Calculated properties

Q: What does r²SCAN give for tetragonal Ag4SbS5 in I4/m, tetragonal?
A: The states at Fermi level with spin-orbit coupling is 0.46 per eV per atom.